DFT results

Formula & Symmetry & Functional & ε_inf & Index of refraction (n) & Birefringence Δn & Electronic zero-frequency reflectivity R(0) & Electronic polarizability [Å³ per formula unit] \\
\hline
AlTe (aluminum telluride) & #160 & DFT-HSE06 & 7.04 & 2.65 & 0.355 & 0.205 & 9.98 \\